[HSE06] MgBe2ZnS4 in P-42m, +2% biaxial strain in the (001) plane, other dimensions held: lowest zone-center optical phonon frequency (negative if imaginary) = 119.0 cm^-1
[r²SCAN with HSE06 band edges] huntite-type YAl3(BO3)4, H_i: (-/+) thermodynamic transition level above the valence band edge = 4.14 eV, (-/+) thermodynamic transition level below the conduction band edge = 3.23 eV
[r²SCAN, with independent particles] 6H-BaRuO3: Im(ñ) of the film at 248 nm = 0.90, real part of the film's complex refractive index at 248 nm = 2.14
[GGA-PBEsol] SrTiGe in P4/nmm (remark: without LO-TO splitting): top zone-centre optical mode = 279 cm^-1
[r²SCAN] tetragonal Ba2Pt in P4_2/mnm, no. 136: electronic DOS at the Fermi energy = 0.35 per eV per atom
[r²SCAN+U shifted to the HSE06 gap] monoclinic Y2Cr2O7 in C2/m, no. 12: static index of refraction (electronic only) = 1.99, optical permittivity ε_opt = 3.95, index of refraction at 589 nm = 2.05, birefringence in the long-wavelength limit = 0.076, birefringence (λ = 589 nm) = 0.103, Abbe number Vd = 20
[r²SCAN+rVV10] Rb2ScPuTe4 in P2/m: volume per atom = 36.2 Å³ per atom
[HSE06] Ca3N2 in C2/m: calculated minimum vertical gap between the valence and conduction bands = 2.48 eV, calculated band gap with SOC = 2.42 eV [measured: Ca3N2 (α, anti-bixbyite, Ia-3): band gap 1.55 eV]
[PET-OMAD-S (machine-learned potential)] tetragonal IrCu in P4/nmm, no. 129 (remark: without LO-TO splitting): top zone-centre optical mode = 235 cm^-1
[r²SCAN] orthorhombic YPd2Si in Pnma, no. 62: mean energy for a set of vacant lattice sites = 1.50 eV
[r²SCAN+rVV10] CsPHSe3 in C2/m: enthalpy of formation = -0.57 eV atom⁻¹
[r²SCAN+rVV10] film of Na3AgO2(110) (Ibam) on BaSnO3(100) (Pm-3m): W_sep = 2.16 J/m2, shortest interatomic distance across the interface = 1.98 Å, interface dipole barrier = -2.07 eV